Ti₂VZnN (space group P4/mmm) | r²SCAN | solar absorptance of an opaque sample 45 % | fraction of daylight transmitted by a 10-nm-thick film 17 % | spectral width of the hyperbolic regime 0.00 eV | average imaginary part of the interband relative permittivity (800–2500 nm) 28
CuIrS₄ (space group P2₁/c) | r²SCAN | solar absorptance of an opaque sample 62 % | fraction of daylight transmitted by a 10-nm-thick film 44 % | spectral width of the hyperbolic regime 0.00 eV | average imaginary part of the interband relative permittivity (800–2500 nm) 9.9
rock-salt EuSe | r2SCAN+rVV10 | solar absorptance of an opaque sample 78 % | fraction of daylight transmitted by a 10-nm-thick film 79 % | average imaginary part of the interband relative permittivity (800–2500 nm) 7.7
SrAuScS₃ (space group P2₁/m) | r²SCAN | solar absorptance of an opaque sample 72 % | fraction of daylight transmitted by a 10-nm-thick film 69 % | spectral width of the hyperbolic regime 0.10 eV | average imaginary part of the interband relative permittivity (800–2500 nm) 6.7